C13H18N2O6 (space group P-1); r2SCAN+rVV10; calculated E_gap: 3.29 eV
MgV₃(SO₄)₆ (space group P1); HSE06 hybrid DFT; calculated E_gap: 1.89 eV